Cr2TlCl6 (P21/m, monoclinic) was studied in r²SCAN+U+rVV10, where its N_6s(EF) of Tl in states/(eV·Tl atom) equals 0.020, its N_6p(EF) of Tl in states/(eV·Tl atom) equals 0.057, its N_3d(EF) of Cr in states/(eV·Cr atom) equals 0.82 and its N_3p(EF) of Cl in states/(eV·Cl atom) equals 0.13.
Within r2SCAN, Al4Ir3Rh (I4/mmm, tetragonal) is found to have a N_4d(EF) of Rh in states/(eV·Rh atom) of 0.57, a N_5d(EF) of Ir in states/(eV·Ir atom) of 0.34 and a N_3p(EF) of Al in states/(eV·Al atom) of 0.095.
Ca2MgSn8 (P4/mmm) was studied in r2SCAN, where its N_3d(EF) of Ca in states/(eV·Ca atom) equals 0.29, its N_5s(EF) of Sn in states/(eV·Sn atom) equals 0.068 and its N_5p(EF) of Sn in states/(eV·Sn atom) equals 0.40.
Ag5IrSc6 (Immm, orthorhombic) was studied in r2SCAN, where its N_3d(EF) of Sc in states/(eV·Sc atom) equals 0.86, its N_5d(EF) of Ir in states/(eV·Ir atom) equals 0.22 and its N_4d(EF) of Ag in states/(eV·Ag atom) equals 0.075.
InPd5Se2 (I4/mmm, tetragonal) was studied in r²SCAN+rVV10, where its N_4d(EF) of Pd in states/(eV·Pd atom) equals 0.38, its N_5s(EF) of In in states/(eV·In atom) equals 0.063, its N_5p(EF) of In in states/(eV·In atom) equals 0.091 and its N_4p(EF) of Se in states/(eV·Se atom) equals 0.67.
Within r2SCAN, spinel Rh2CuS4 (Fd-3m, cubic) is found to have a N_3d(EF) of Cu in states/(eV·Cu atom) of 0.73, a N_4d(EF) of Rh in states/(eV·Rh atom) of 0.66 and a N_3p(EF) of S in states/(eV·S atom) of 0.77.
Within r2SCAN, IrMg2Si2 (C2/m, monoclinic) is found to have a N_5d(EF) of Ir in states/(eV·Ir atom) of 0.33 and a N_3p(EF) of Si in states/(eV·Si atom) of 0.31.
Sc4As3Se (Cmmm, orthorhombic) was studied in r2SCAN, where its N_3d(EF) of Sc in states/(eV·Sc atom) equals 0.40, its N_4s(EF) of As in states/(eV·As atom) equals 0.002, its N_4p(EF) of As in states/(eV·As atom) equals 0.056 and its N_4p(EF) of Se in states/(eV·Se atom) equals 0.046.
Within r2SCAN, La2Mn3Ge5 (Ibam) is found to have a N_5d(EF) of La in states/(eV·La atom) of 0.51, a N_4f(EF) of La in states/(eV·La atom) of 0.087, a N_3d(EF) of Mn in states/(eV·Mn atom) of 0.59, a N_4s(EF) of Ge in states/(eV·Ge atom) of 0.031 and a N_4p(EF) of Ge in states/(eV·Ge atom) of 0.21.
Mg2CuAuAs2 (Pm) was studied in r2SCAN, where its N_3d(EF) of Cu in states/(eV·Cu atom) equals 0.011, its N_5d(EF) of Au in states/(eV·Au atom) equals 0.009, its N_4s(EF) of As in states/(eV·As atom) equals 0.006 and its N_4p(EF) of As in states/(eV·As atom) equals 0.038.
BiCuPd2 (P4/mmm, tetragonal) was studied in r2SCAN, where its N_4d(EF) of Pd in states/(eV·Pd atom) equals 0.23, its N_3d(EF) of Cu in states/(eV·Cu atom) equals 0.13, its N_6s(EF) of Bi in states/(eV·Bi atom) equals 0.068 and its N_6p(EF) of Bi in states/(eV·Bi atom) equals 0.34.
Within r2SCAN, Zn2Ni5As (I4/mmm, tetragonal) is found to have a N_3d(EF) of Ni in states/(eV·Ni atom) of 0.71, a N_3d(EF) of Zn in states/(eV·Zn atom) of 0.015, a N_4s(EF) of As in states/(eV·As atom) of 0.089 and a N_4p(EF) of As in states/(eV·As atom) of 0.28.
Within r²SCAN+rVV10, ZrSe5 (Cmcm, orthorhombic) is found to have a N_4d(EF) of Zr in states/(eV·Zr atom) of 0.003 and a N_4p(EF) of Se in states/(eV·Se atom) of 0.009.
Within r2SCAN, KSbO3-type Ir3La3O11 is found to have a N_5d(EF) of La in states/(eV·La atom) of 0.023, a N_4f(EF) of La in states/(eV·La atom) of 0.012, a N_5d(EF) of Ir in states/(eV·Ir atom) of 0.75 and a N_2p(EF) of O in states/(eV·O atom) of 0.14.
Within r2SCAN, AgCu4Gd (F-43m, cubic) is found to have a N_5d(EF) of Gd in states/(eV·Gd atom) of 0.85, a N_4f(EF) of Gd in states/(eV·Gd atom) of 0.037, a N_3d(EF) of Cu in states/(eV·Cu atom) of 0.14 and a N_4d(EF) of Ag in states/(eV·Ag atom) of 0.024.
Within r2SCAN, GaAu3Si (Cmcm, orthorhombic) is found to have a N_5d(EF) of Au in states/(eV·Au atom) of 0.10, a N_4s(EF) of Ga in states/(eV·Ga atom) of 0.13, a N_4p(EF) of Ga in states/(eV·Ga atom) of 0.51 and a N_3p(EF) of Si in states/(eV·Si atom) of 0.64.